DFT results

PBEsol gives ZrIrGa2 in Cmcm, no. 63 an elastic Debye temperature θD of 317.5 K.
PBEsol predicts that Ta3Co4Ge2Si2 in Immm, no. 71 has an elastic Debye temperature θD of 459.4 K.
PBEsol+U gives Pb2NiF6 in P-3m1, no. 164 an elastic Debye temperature θD of 282.7 K.
PBEsol gives RbNa2TeF in P4/mmm, no. 123 an elastic Debye temperature θD of 222.1 K.
LDA gives Sc2AsPO6 in R3m an elastic Debye temperature θD of 408.2 K.
PBEsol predicts that Cd3Zn3S2Se4 in P3m1 has an elastic Debye temperature θD of 230.4 K.
PET-OMAD-S (machine-learned potential) predicts that In3GaP3Sb in Cm has an elastic Debye temperature θD of 257.3 K.
PBEsol gives TiNiGe in P-6m2, no. 187 an elastic Debye temperature θD of 473.5 K.
PBEsol predicts that SrMnWO6 in P312 has an elastic Debye temperature θD of 397.4 K.
PBEsol predicts that Cd5OTe4 in I-4m2, no. 119 has an elastic Debye temperature θD of 149.4 K.
PBEsol predicts that LiAgCu in P3m1, no. 156 has an elastic Debye temperature θD of 285.0 K.
PBEsol gives TiGe3C4 in P3m1, no. 156 an elastic Debye temperature θD of 617.5 K.
PBEsol predicts that LaPdGaSi in Cmcm has an elastic Debye temperature θD of 325.2 K.
PBEsol gives Li7O2I3 in I4/mmm an elastic Debye temperature θD of 294.9 K.
PBEsol predicts that Ti2TaNbBi2 in P4mm, no. 99 (1/1 superlattice) has an elastic Debye temperature θD of 311.1 K.
PBEsol gives In3P2As in P63mc, no. 186 an elastic Debye temperature θD of 271.5 K.
PET-MAD-S 1.6 (machine-learned potential) gives NaLiPb2S3 in Cm, no. 8 an elastic Debye temperature θD of 198.1 K.
MACE-MPA-0 (machine-learned potential) gives MgPb2SnSe2S2 in Cm, no. 8 (1/1 superlattice) an elastic Debye temperature θD of 208.1 K.
PBEsol gives LaPtGeSi in Cmcm, no. 63 an elastic Debye temperature θD of 307.1 K.
PBEsol predicts that SrZn2GaSn in Imm2, no. 44 has an elastic Debye temperature θD of 274.2 K.
PBEsol gives Mn3Si in Pm-3m, no. 221 (in the unit cell of Mn3Ge) an elastic Debye temperature θD of 451.5 K.
PBEsol gives CdSnCl6 in R-3 an elastic Debye temperature θD of 223.8 K.
MACE-MPA-0 (machine-learned potential) gives Zn2GaMg in C2/m, no. 12 an elastic Debye temperature θD of 180.3 K.
HSE06 predicts that Pd2AuAl in P4/mmm, no. 123 has an elastic Debye temperature θD of 272.0 K.